Simulation summary

| formula | space group | theory | result |
|---|---|---|---|
| LuReB4 (lutetium rhenium boride) | Cmmm | PBEsol | cell volume V 236.4 Å³; number of formula units Z 4 |
| NiCu intermetallic | C2/m | r2SCAN | unit-cell volume (8 atoms) 87.21 Å³ |
| Cd3Zn3SeTe5 | P3m1 | r2SCAN | volume of the unit cell 370.1 Å³; number of formula units Z 1 |
| IrRhCdPb intermetallic | F-43m | HSE06 | cell volume 274.4 Å³; number of formula units Z 4 |